| crystal | symmetry | system | theory | remark | result |
|---|---|---|---|---|---|
| GaVI<sub>2</sub>Br | No. 63 | - | r²SCAN+rVV10 | - | net magnetic moment μ 0.00 Bohr magnetons per atom |
| chalcopyrite MgGeSb<sub>2</sub> (100) surface | - | - | r²SCAN | - | surface energy per unit area 0.55 J m⁻² |
| amorphous 76.9ZnO·20.5SnO<sub>2</sub>·2.6In<sub>2</sub>O<sub>3</sub> | - | - | r²SCAN+rVV10 | a learned potential made the glass | minimum thermal conductivity at 300 K (Cahill-Pohl model) 0.94 W m⁻¹ K⁻¹; high-temperature amorphous limit of thermal conductivity (Cahill–Pohl) 1.1 W m⁻¹ K⁻¹; v<sub>L</sub> 5.08 km s⁻¹; transverse sound speed c<sub>T</sub> 2.52 km s⁻¹ |
| Ba<sub>5</sub>Sb<sub>2</sub> | No. 15 | - | r²SCAN+rVV10 | - | valence-band effective DOS at 300 K 6.7e+19 cm⁻³; VB1–VB2 splitting in the spin channel of the VBM 0.00 eV; energy spacing ΔE between the α- and β-spin valence-band tops 0.09 eV |
| ordered Zr<sub>0.5</sub>Ti<sub>0.5</sub>W<sub>2</sub> | No. 216 | - | r²SCAN | - | nearest-neighbour W–W distance 2.66 angstrom; shortest Ti–W distance 3.13 angstrom; shortest Zr–W distance 3.13 angstrom |
| marcasite-type RuSb2 | Pnnm | Ge on Sb's site, in the growth that favours it most | r²SCAN with HSE06 band edges | further charges may be stable | E<sub>form</sub> (E<sub>F</sub> at midgap) 0.75 eV |
| BaCu<sub>2</sub>SiSe<sub>3</sub>S | No. 1 | - | r²SCAN | - | refractive index n for polarisation along θ = 2° from z, φ = −91° from x 2.262; refractive index n for polarisation along θ = 89° from z, φ = 47° from x 2.628; refractive index n for polarisation along θ = 89° from z, φ = 137° from x 2.675 |
| alpha-Ga2O3 | R-3c | neutral O vacancy, O-rich | r²SCAN | - | unrelaxed formation energy E<sub>f</sub> 5.64 eV; net magnetic moment change Δμ 0.0 Bohr magnetons |
| NaLi<sub>2</sub>CeBr<sub>6</sub> | No. 146 | - | HSE06 | - | computed bandgap 4.83 eV |
| Nd2 Se6 Sm1 Tl3 | No. 12 | - | r²SCAN+rVV10 shifted to the HSE06 gap | - | refractive index along the b axis at 589 nm 2.99; RI at 589 nm (along a) 2.99; refractive index n for 589 nm light polarised normal to (001) 3.05 |
| Ca<sub>2</sub>Sn<sub>2</sub>Bi | No. 127 | - | r²SCAN+rVV10 | - | occupation n_6p per Bi atom 3.5; occupied Bi 6p band center relative to the Fermi level -2.73 eV |
| CaCuAl | No. 57 | - | r²SCAN | - | occupation n_3d per Cu atom 9.8; occupied Cu 3d band center relative to the Fermi level -3.45 eV; occupation n_3p per Al atom 2.9; occupied Al 3p band center relative to the Fermi level -2.79 eV |
| Ca<sub>2</sub>Sc<sub>4</sub>P<sub>3</sub>O<sub>2</sub> | No. 139 | - | r²SCAN | - | bulk modulus K 98 GPa |
| NbSiSe | No. 129 | Ga<sub>Si</sub>, 1 of 8 replaced | r²SCAN+D3(BJ) | - | substitution energy E<sub>sub</sub> 0.43 eV |
| Sc14HfTi | Amm2 | - | r²SCAN | - | net magnetic moment μ 0.46 Bohr magnetons per atom |
| GaAs | - | (Be<sub>Ga</sub>–V<sub>Ga</sub>) defect complex | HSE06 | Be_Ga–v_Ga can rearrange into a lower defect; v_Ga can rearrange into a lower defect | E<sub>bind</sub> (Be<sub>Ga</sub><sup>-</sup> + V<sub>Ga</sub><sup>0</sup> ⇌ (Be<sub>Ga</sub>–V<sub>Ga</sub>)<sup>-</sup>, isolated defects minus complex) -0.02 eV; E<sub>bind</sub> (Be<sub>Ga</sub><sup>-</sup> + V<sub>Ga</sub><sup>-</sup> ⇌ (Be<sub>Ga</sub>–V<sub>Ga</sub>)<sup>2-</sup>, isolated defects minus complex) -0.18 eV; E<sub>bind</sub> (Be<sub>Ga</sub><sup>-</sup> + V<sub>Ga</sub><sup>2-</sup> ⇌ (Be<sub>Ga</sub>–V<sub>Ga</sub>)<sup>3-</sup>, isolated defects minus complex) -0.37 eV; E<sub>bind</sub> (Be<sub>Ga</sub><sup>-</sup> + V<sub>Ga</sub><sup>3-</sup> ⇌ (Be<sub>Ga</sub>–V<sub>Ga</sub>)<sup>4-</sup>, isolated defects minus complex) -0.92 eV |
| MgPt<sub>5</sub>Ga | No. 123 | - | r²SCAN | - | Fermi-level density of states 0.81 per eV per atom |
| Nb<sub>5</sub>Ru<sub>6</sub>Al | No. 71 | - | r²SCAN | - | 400–700 nm absorption cross section per volume of a sphere in water in the small-particle limit 8.0 μm²/μm³; 700–1350 nm absorption cross section per volume of a sphere in water in the small-particle limit 3.8 μm²/μm³ |
| Sr2Si3O8 | P21 | - | HSE06 | - | computed bandgap 6.21 eV |
| MnFe<sub>3</sub>B<sub>4</sub> | No. 6 | - | r²SCAN | - | d ln M/d ln V 1.61; incompressibility K 212 GPa |
| TaWZr<sub>2</sub>C<sub>4</sub> | No. 166 | - | r²SCAN | - | density of states N(E) averaged over approximately E<sub>F</sub> ± 0.2 eV 0.290 states/eV per atom |
| CeCd<sub>3</sub>As<sub>3</sub> | No. 63 | - | r²SCAN+rVV10 | - | computed bandgap 0.83 eV |
| Y<sub>3</sub>GaC | No. 221 | - | r²SCAN | - | V<sub>zz</sub>(Y) -23.8 ×10²¹ V/m²; η<sub>Q</sub>(Y) 0.00; V<sub>zz</sub>(Ga) 0.00 ×10²¹ V/m²; V<sub>zz</sub>(C) 0.00 ×10²¹ V/m² |
| CaYPt<sub>2</sub> | No. 123 | under uniaxial strain of -0.75% in the [001] direction | r²SCAN | - | mean transverse normal strain 0.208 % |